| formula | space group | functional | ratio of upper to lower edge frequency of the lowest phonon band gap (PBEsol, 1 if no gap) | PBEsol zero-point energy [meV atom⁻¹] | harmonic lattice entropy at 298 K from PBEsol phonons [J/(mol K)] |
|---|---|---|---|---|---|
| Tl2Ba2O3 | I213 | PBEsol, harmonic | 1 | 29.6 | 265.3 |